C2LuMo (Pnma, no. 62) was studied in r2SCAN meta-GGA, where its volume of the unit cell (16 atoms) equals 197.6 Å³.
Within HSE06 hybrid DFT, Cl4I2Rb2Te (I4/m, no. 87) is found to have a unit cell volume of 688.8 Å³ and a number of atoms in the cell of 18.
Within r2SCAN meta-GGA, Ba2PdMoTe4 (P1) is found to have a unit cell volume (Z = 10) of 2696 Å³ and a volume per atom of 33.70 Å³.
Within HSE06 hybrid DFT, InPt3Sb (P-6m2, no. 187) is found to have a cell volume V of 94.94 Å³ and a number of formula units Z of 1.
Within SevenNet-0 (machine-learned potential), Be3O4Zn (Amm2, no. 38) is found to have a volume of the unit cell of 137.8 Å³ and a number of atoms in the cell of 16.
Cl6DyLiNa2 (R3, no. 146) was studied in r2SCAN meta-GGA, where its conventional cell volume (hexagonal axes, 30 atoms) equals 729.3 Å³.
AsCu4KS4 (P21, no. 4) was studied in BEEF-vdW, where its volume of the conventional unit cell equals 414.6 Å³ and its number of formula units Z equals 2.
Zr3Ti3Si2B (P-62m) was studied in GGA-PBE, where its conventional cell volume (9 atoms) equals 150.2 Å³.